First-principles data

| Crystal | Theory | Interfacial work of separation [J/m^2] | Minimum interfacial distance [Å] | Interfacial dipole [eV] |
|---|---|---|---|---|
| Cmc21 K2S3(110) on P42/mnm SnO2(100) | r2SCAN+rVV10 | 0.570 | 2.46 | -2.31 |